Simulation summary

According to r2SCAN meta-GGA, monoclinic aluminum orthoniobate has a vibrational free energy at 50 K of 81 meV/atom, a vibrational free energy at 100 K of 80 meV/atom, a vibrational free energy at 200 K of 74 meV/atom, a vibrational free energy at 298 K of 62 meV/atom, a vibrational free energy at 600 K of -8 meV/atom and a vibrational free energy at 1000 K of -154 meV/atom.

At the r2SCAN meta-GGA level, KLi4NbO5 (P-1, triclinic) shows a vibrational free energy at 50 K of 72 meV/atom, a vibrational free energy at 100 K of 71 meV/atom, a vibrational free energy at 200 K of 64 meV/atom, a vibrational free energy at 298 K of 50 meV/atom, a vibrational free energy at 600 K of -28 meV/atom and a vibrational free energy at 1000 K of -187 meV/atom.

At the r²SCAN+U level, caesium hexafluoromanganate(IV) (Fm-3m, cubic) shows a vibrational free energy at 50 K of 46 meV/atom, a vibrational free energy at 100 K of 41 meV/atom, a vibrational free energy at 200 K of 22 meV/atom, a vibrational free energy at 298 K of -7 meV/atom, a vibrational free energy at 600 K of -133 meV/atom and a vibrational free energy at 1000 K of -357 meV/atom.

At the r2SCAN meta-GGA level, NaEuCu2F8 (I422) shows a vibrational free energy at 50 K of 47 meV/atom, a vibrational free energy at 100 K of 45 meV/atom, a vibrational free energy at 200 K of 32 meV/atom, a vibrational free energy at 298 K of 9 meV/atom, a vibrational free energy at 600 K of -99 meV/atom and a vibrational free energy at 1000 K of -300 meV/atom.

At the r2SCAN meta-GGA level, LiNbO3-type zinc metagermanate shows a vibrational free energy at 50 K of 71 meV/atom, a vibrational free energy at 100 K of 70 meV/atom, a vibrational free energy at 200 K of 62 meV/atom, a vibrational free energy at 298 K of 48 meV/atom, a vibrational free energy at 600 K of -31 meV/atom and a vibrational free energy at 1000 K of -191 meV/atom.

According to r2SCAN meta-GGA, RbNb2PS10 (Pc, monoclinic) has a vibrational free energy at 50 K of 46 meV/atom, a vibrational free energy at 100 K of 42 meV/atom, a vibrational free energy at 200 K of 26 meV/atom, a vibrational free energy at 298 K of 1 meV/atom, a vibrational free energy at 600 K of -116 meV/atom and a vibrational free energy at 1000 K of -330 meV/atom.

According to r2SCAN meta-GGA, RhPSe (P213) has a vibrational free energy at 50 K of 47 meV/atom, a vibrational free energy at 100 K of 45 meV/atom, a vibrational free energy at 200 K of 35 meV/atom, a vibrational free energy at 298 K of 15 meV/atom, a vibrational free energy at 600 K of -87 meV/atom and a vibrational free energy at 1000 K of -280 meV/atom.

At the r²SCAN+rVV10 level, CaIn2As2 (R-3m, rhombohedral) shows a vibrational free energy at 50 K of 25 meV/atom, a vibrational free energy at 100 K of 20 meV/atom, a vibrational free energy at 200 K of -3 meV/atom, a vibrational free energy at 298 K of -38 meV/atom, a vibrational free energy at 600 K of -187 meV/atom and a vibrational free energy at 1000 K of -444 meV/atom.

At the r2SCAN meta-GGA level, Cu2In2O5 (Pna21) shows a vibrational free energy at 50 K of 60 meV/atom, a vibrational free energy at 100 K of 59 meV/atom, a vibrational free energy at 200 K of 49 meV/atom, a vibrational free energy at 298 K of 31 meV/atom, a vibrational free energy at 600 K of -60 meV/atom and a vibrational free energy at 1000 K of -238 meV/atom.

At the r²SCAN+U level, WP3O9 (Cc, monoclinic) shows a vibrational free energy at 50 K of 99 meV/atom, a vibrational free energy at 100 K of 97 meV/atom, a vibrational free energy at 200 K of 89 meV/atom, a vibrational free energy at 298 K of 75 meV/atom, a vibrational free energy at 600 K of 2 meV/atom and a vibrational free energy at 1000 K of -145 meV/atom.

At the r2SCAN meta-GGA level, LiGdCl4 (I4_1/a, tetragonal) shows a vibrational free energy at 50 K of 32 meV/atom, a vibrational free energy at 100 K of 28 meV/atom, a vibrational free energy at 200 K of 9 meV/atom, a vibrational free energy at 298 K of -21 meV/atom, a vibrational free energy at 600 K of -155 meV/atom and a vibrational free energy at 1000 K of -392 meV/atom.

At the r2SCAN meta-GGA level, YPtGe (Pnma, orthorhombic) shows a vibrational free energy at 50 K of 24 meV/atom, a vibrational free energy at 100 K of 19 meV/atom, a vibrational free energy at 200 K of -4 meV/atom, a vibrational free energy at 298 K of -39 meV/atom, a vibrational free energy at 600 K of -190 meV/atom and a vibrational free energy at 1000 K of -449 meV/atom.